Simulation summary

Nb3FeCu in Fmmm was studied in DFT (r2SCAN), where its unit cell volume equals 635.9 Å³ and its number of formula units Z equals 8.